Calculated properties

GaP(110)/cubic GeTe(100) stack
functional: r²SCAN+rVV10
work of separation per unit area: 0.57 J/m²
shortest interfacial contact distance: 2.43 Å
interface dipole potential: 0.29 eV